Task: estimate the r2SCAN result for Cu₃AsTe₄ [I4̄2m, tetragonal].
Answer: unit cell volume 424.0 Å³ and number of formula units Z 2

Q: What does r2SCAN+rVV10 give for GdBiTe₃ [R3m, rhombohedral]?
A: The unit cell volume (hexagonal axes) is 523.0 Å³, the number of formula units Z is 3 and the volume per atom is 34.87 Å³.

Q: What does r2SCAN give for NaSb(BO3)2 [R-3]?
A: The unit-cell volume (hexagonal axes) is 320.7 Å³ and the number of formula units Z is 3.

Task: estimate the PBEsol result for TlLi₂CuO₂ [I4mm, tetragonal].
Answer: conventional cell volume (Z = 2) 148.3 Å³ and volume per atom 12.36 Å³

Task: estimate the PET-OMat-S (machine-learned potential) result for NiAsO₄ [I4₁md, tetragonal].
Answer: unit cell volume (Z = 4) 236.8 Å³

Task: estimate the r2SCAN result for NiB₈ [Imma, orthorhombic].
Answer: volume of the conventional unit cell 267.8 Å³ and number of atoms in the cell 36

Q: What does BEEF-vdW give for HgZn₄S₂Te₃ [R3m, rhombohedral]?
A: The unit-cell volume (hexagonal axes) is 828.1 Å³ and the number of formula units Z is 3.

Q: What does r2SCAN give for LaPtAl [Pnma, orthorhombic]?
A: The cell volume V (12 atoms) is 261.2 Å³.

Task: estimate the r2SCAN+rVV10 result for SrCaPI [R3m, rhombohedral].
Answer: cell volume V (hexagonal axes, Z = 3) 379.7 Å³

Q: What does HSE06 give for Sr₁₂BiTa₇O₃₂ [P1, triclinic]?
A: The unit cell volume (Z = 1) is 811.7 Å³.

Task: estimate the rev-vdW-DF2 result for WReS2Se2 [P3m1].
Answer: unit cell volume 114.0 Å³ and number of atoms in the cell 6

Q: What does PBEsol+D3(BJ) give for CdHgS2 [I-42d]?
A: The unit cell volume is 396.5 Å³ and the number of formula units Z is 4.